DFT results

Within DFT-r2SCAN, LaRhAs2 [R-3m] is found to have an electric field gradient V_zz at As of 1.41 ×10²¹ V/m², a quadrupole asymmetry parameter for arsenic of 0.00, a magnitude of C_Q(As) of 10.6 MHz and a highest-frequency As NQR line of 5.31 MHz.

Sc6AuAs2Se3 [C2/m] was studied in DFT-r2SCAN, where its electric field gradient V_zz at As equals -0.54 ×10²¹ V/m², its quadrupole asymmetry parameter for arsenic equals 0.47, its magnitude of C_Q(As) equals 4.08 MHz and its highest-frequency As NQR line equals 2.12 MHz.

Within r²SCAN+U, rhombohedral KPuBr6 [R-3, no. 148] is found to have an electric field gradient V_zz at K of 0.153 ×10²¹ V/m², a quadrupole asymmetry parameter for potassium of 0.02, a magnitude of C_Q(K) of 0.224 MHz, a highest-frequency K NQR line of 0.112 MHz, an electric field gradient V_zz at Br of 20.5 ×10²¹ V/m² and a quadrupole asymmetry parameter for bromine of 0.08.

hexagonal Ta4C2SbP [P-6m2, no. 187] was studied in DFT-r2SCAN, where its electric field gradient V_zz at P equals -0.56 ×10²¹ V/m² and its quadrupole asymmetry parameter for phosphorus equals 0.00.

Ca2CuRhN2 [Pmmm] was studied in DFT-r2SCAN, where its electric field gradient V_zz at Ca equals 3.01 ×10²¹ V/m², its quadrupole asymmetry parameter for calcium equals 0.06, its magnitude of C_Q(Ca) equals 2.97 MHz, its highest-frequency Ca NQR line equals 0.637 MHz, its electric field gradient V_zz at Cu equals -9.65 ×10²¹ V/m² and its quadrupole asymmetry parameter for copper equals 0.46.

Within DFT-r2SCAN, monoclinic LaMg3Cu [P21/m, no. 11] is found to have an electric field gradient V_zz at La of -2.54 ×10²¹ V/m², a quadrupole asymmetry parameter for lanthanum of 0.90, a magnitude of C_Q(La) of 12.6 MHz, a highest-frequency La NQR line of 2.47 MHz, an electric field gradient V_zz at Cu of 2.88 ×10²¹ V/m² and a quadrupole asymmetry parameter for copper of 0.92.

tetragonal Na6CdO4 [P42/nmc, no. 137] was studied in DFT-r2SCAN, where its electric field gradient V_zz at Cd equals 7.01 ×10²¹ V/m², its quadrupole asymmetry parameter for cadmium equals 0.00, its electric field gradient V_zz at O equals 4.23 ×10²¹ V/m², its quadrupole asymmetry parameter for oxygen equals 0.07, its magnitude of C_Q(O) equals 2.62 MHz and its highest-frequency O NQR line equals 0.785 MHz.

Within r²SCAN+rVV10, monoclinic Ga2TeSeS [Cc, no. 9] is found to have an electric field gradient V_zz at Te of -51.8 ×10²¹ V/m², a quadrupole asymmetry parameter for tellurium of 0.42, an electric field gradient V_zz at Se of -19.0 ×10²¹ V/m², a quadrupole asymmetry parameter for selenium of 0.29, an electric field gradient V_zz at S of -11.2 ×10²¹ V/m² and a quadrupole asymmetry parameter for sulfur of 0.09.

Within r²SCAN+U, rhombohedral YCr3(BO3)4 [R32, no. 155] is found to have an electric field gradient V_zz at Y of -4.20 ×10²¹ V/m², a quadrupole asymmetry parameter for yttrium of 0.00, an electric field gradient V_zz at Cr of -0.92 ×10²¹ V/m², a quadrupole asymmetry parameter for chromium of 0.41, a magnitude of C_Q(Cr) of 3.32 MHz and a highest-frequency Cr NQR line of 1.71 MHz.

Within r²SCAN+rVV10, monoclinic CsRbSiTe2Se [C2/m, no. 12] is found to have an electric field gradient V_zz at Cs of 4.96 ×10²¹ V/m², a quadrupole asymmetry parameter for cesium of 0.77, a magnitude of C_Q(Cs) of 0.412 MHz, a highest-frequency Cs NQR line of 0.083 MHz, an electric field gradient V_zz at Rb of 2.53 ×10²¹ V/m² and a quadrupole asymmetry parameter for rubidium of 0.52.

tetragonal CaY2Bi2 [P4/mbm, no. 127] was studied in r²SCAN+rVV10, where its electric field gradient V_zz at Bi equals -0.47 ×10²¹ V/m², its quadrupole asymmetry parameter for bismuth equals 0.17, its magnitude of C_Q(Bi) equals 4.75 MHz and its highest-frequency Bi NQR line equals 0.790 MHz.

Within DFT-r2SCAN, hexagonal Tl2ZrSi3O9 [P63/m, no. 176] is found to have an electric field gradient V_zz at Tl of 9.49 ×10²¹ V/m², a quadrupole asymmetry parameter for thallium of 0.00, an electric field gradient V_zz at Zr of -1.97 ×10²¹ V/m², a quadrupole asymmetry parameter for zirconium of 0.00, a magnitude of C_Q(Zr) of 8.38 MHz and a highest-frequency Zr NQR line of 2.51 MHz.

Within DFT-r2SCAN, hexagonal Zr4C3As [P63/mmc, no. 194] is found to have an electric field gradient V_zz at As of -5.13 ×10²¹ V/m², a quadrupole asymmetry parameter for arsenic of 0.00, a magnitude of C_Q(As) of 38.6 MHz and a highest-frequency As NQR line of 19.3 MHz.

Within DFT-r2SCAN, DyAl3(BO3)4 [R32] is found to have an electric field gradient V_zz at Al of -0.34 ×10²¹ V/m², a quadrupole asymmetry parameter for aluminum of 0.49, a magnitude of C_Q(Al) of 1.21 MHz and a highest-frequency Al NQR line of 0.346 MHz.

orthorhombic La2TiO5 was studied in DFT-r2SCAN, where its electric field gradient V_zz at Ti equals -5.62 ×10²¹ V/m², its quadrupole asymmetry parameter for titanium equals 0.18, its magnitude of C_Q(Ti) equals 33.6 MHz and its highest-frequency Ti NQR line equals 7.17 MHz.

Within DFT-r2SCAN, triclinic AgBiVO5 [P-1, no. 2] is found to have an electric field gradient V_zz at Ag of -6.40 ×10²¹ V/m², a quadrupole asymmetry parameter for silver of 0.22, an electric field gradient V_zz at Bi of -68.7 ×10²¹ V/m², a quadrupole asymmetry parameter for bismuth of 0.34, a magnitude of C_Q(Bi) of 701 MHz and a highest-frequency Bi NQR line of 116 MHz.

Within DFT-r2SCAN, tetragonal HfVSb [I4/mmm, no. 139] is found to have an electric field gradient V_zz at Hf of -17.6 ×10²¹ V/m², a quadrupole asymmetry parameter for hafnium of 0.00, a magnitude of C_Q(Hf) of 1436 MHz, a highest-frequency Hf NQR line of 308 MHz, an electric field gradient V_zz at V of -2.55 ×10²¹ V/m² and a quadrupole asymmetry parameter for vanadium of 0.15.

FeSc2SnO6 [P1] was studied in r²SCAN+U, where its electric field gradient V_zz at Fe equals 16.9 ×10²¹ V/m², its quadrupole asymmetry parameter for iron equals 0.10, its electric field gradient V_zz at Sn equals 3.36 ×10²¹ V/m² and its quadrupole asymmetry parameter for tin equals 0.43.

tetragonal Ta4Ru5Al [P4/mmm, no. 123] was studied in DFT-r2SCAN, where its electric field gradient V_zz at Al equals -0.80 ×10²¹ V/m², its quadrupole asymmetry parameter for aluminum equals 0.00, its magnitude of C_Q(Al) equals 2.84 MHz and its highest-frequency Al NQR line equals 0.853 MHz.

TbHI2 [R3m] was studied in r²SCAN+rVV10, where its electric field gradient V_zz at H equals -0.38 ×10²¹ V/m², its quadrupole asymmetry parameter for hydrogen equals 0.00, its magnitude of C_Q(H) equals 0.027 MHz and its highest-frequency H NQR line equals 0.020 MHz.

Within DFT-r2SCAN, La5RhAu2 [Pbam] is found to have an electric field gradient V_zz at Rh of -4.27 ×10²¹ V/m² and a quadrupole asymmetry parameter for rhodium of 0.51.

Within r²SCAN+rVV10, monoclinic In4GaS6 [Cc, no. 9] is found to have an electric field gradient V_zz at Ga of 2.40 ×10²¹ V/m², a quadrupole asymmetry parameter for gallium of 0.25, a magnitude of C_Q(Ga) of 9.92 MHz and a highest-frequency Ga NQR line of 5.01 MHz.

monoclinic Ti(TeO3)2 [P21/c, no. 14] was studied in DFT-r2SCAN, where its electric field gradient V_zz at Ti equals -0.88 ×10²¹ V/m², its quadrupole asymmetry parameter for titanium equals 0.86, its magnitude of C_Q(Ti) equals 5.26 MHz, its highest-frequency Ti NQR line equals 1.04 MHz, its electric field gradient V_zz at Te equals -46.2 ×10²¹ V/m² and its quadrupole asymmetry parameter for tellurium equals 0.08.

trigonal SrCoIO6 [P312, no. 149] was studied in DFT-r2SCAN, where its electric field gradient V_zz at Sr equals -7.94 ×10²¹ V/m², its quadrupole asymmetry parameter for strontium equals 0.00, its magnitude of C_Q(Sr) equals 58.5 MHz, its highest-frequency Sr NQR line equals 9.76 MHz, its electric field gradient V_zz at Co equals 0.89 ×10²¹ V/m² and its quadrupole asymmetry parameter for cobalt equals 0.00.